Q: What does PBEsol give for Cu$_{2}$S$_{2}$SeSn (space group Cmc2$_{1}$, no. 36)?
A: The cell volume is 492.7 Å³, the number of formula units Z is 4 and the volume per atom is 20.53 Å³.

Q: What does r²SCAN give for NiAs-type magnesium sulfide?
A: The unit-cell volume is 73.48 Å³ and the number of formula units Z is 2.